LuAcS<sub>3</sub> (Cmcm, #63) by r2SCAN shifted to the HSE06 gap -> calculated onset above band gap 1.08 eV, onset of direct absorption at 10 per μm 4.01 eV, direct absorption at 589 nm 0.00 per μm, efficiency of an ideal solar cell 0.5 μm thick by direct absorption 4.5 %
Ac<sub>2</sub>SiBr<sub>2</sub> (P-3m1, #164) by r2SCAN+rVV10 -> quadrupole coupling size (Br) 15.9 MHz, highest NQR line (Br) 7.94 MHz